CdGa4Bi4Se (R3m)
functional: MACE-MPA-0 (machine-learned potential)
single-crystal elastic constant C44: 14.03 GPa
Voigt-Reuss-Hill Poisson ratio ν<sub>VRH</sub>: 0.326
aggregate compressional wave velocity V<sub>P</sub>: 3.077 km/s
v<sub>t</sub> (polycrystal): 1.563 km/s
elastic Debye temperature θ<sub>D</sub>: 164.2 K

RuNiAl<sub>2</sub> (P4/mmm, #123)
functional: SevenNet-0 (machine-learned potential)
single-crystal elastic constant C44: 59.20 GPa
Voigt-Reuss-Hill Poisson ratio ν<sub>VRH</sub>: 0.394
aggregate compressional wave velocity V<sub>P</sub>: 6.464 km/s
v<sub>t</sub> (polycrystal): 2.699 km/s
elastic Debye temperature θ<sub>D</sub>: 387.0 K